[PBEsol] HfO2: monoclinic HfO2 with 1 Ti added, and 1 Hf and 1 O removed, structure 2f652e: energy relative to the starting structure = -0.22 eV